Calculated properties

lanthanum thallium germanide (La₃TlGe) (P6₃/mmc)
functional: DFT-r2SCAN
enthalpy of formation: -0.64 eV atom⁻¹

scheelite-type BaWO4 (I41/a)
functional: rSCAN
enthalpy of formation: -2.86 eV atom⁻¹
measured: formation enthalpy = -402 kcal/mol, or -2.91 eV/atom (298 K)

tantalum titanium carbide (Ta₂TiC₃) (Immm)
functional: DFT-PBEsol
enthalpy of formation: -0.81 eV atom⁻¹

yttrium ruthenium phosphide (YRu₂P₂) (I4/mmm)
functional: DFT-r2SCAN
enthalpy of formation: -1.13 eV atom⁻¹

GaLiSiO₄ (I4̄)
functional: DFT-r2SCAN
enthalpy of formation: -2.57 eV atom⁻¹

Cs₄AsI (P2₁/m)
functional: r²SCAN+rVV10
enthalpy of formation: -0.90 eV atom⁻¹

calcium arsenide (Ca₂As) (I4/mmm)
functional: DFT-r2SCAN
enthalpy of formation: -1.12 eV atom⁻¹

TaNbRu2 (P4/mmm)
functional: DFT-r2SCAN
enthalpy of formation: -0.33 eV atom⁻¹

lutetium tantalum molybdenum carbide (Lu₂TaMoC₄) (R3̄m)
functional: DFT-r2SCAN
enthalpy of formation: -0.55 eV atom⁻¹

Nb2O5 (C2/m)
functional: r²SCAN+rVV10
enthalpy of formation: -2.89 eV atom⁻¹
measured: Nb2O5 (phase not stated): formation enthalpy = -1940 kJ/mol (298 K)

Pd2BrCl3 (P1)
functional: r²SCAN+rVV10
enthalpy of formation: -0.63 eV atom⁻¹

zirconium titanium lead carbide (Zr₃TiPb₂C₂) (P3m1)
functional: DFT-r2SCAN
enthalpy of formation: -0.75 eV atom⁻¹

ZnLi₃SbO₅ (Cm)
functional: DFT-r2SCAN
enthalpy of formation: -1.87 eV atom⁻¹

Ba-Th-Bi compound BaThBi₄ (Cmcm)
functional: r²SCAN+rVV10
enthalpy of formation: -0.72 eV atom⁻¹

YBiF6 (Amm2)
functional: DFT-r2SCAN
enthalpy of formation: -3.52 eV atom⁻¹

lithium niobium sulfide (LiNbS₃) (R3c)
functional: PET-MAD-S 1.6 (machine-learned potential)
enthalpy of formation: -1.13 eV atom⁻¹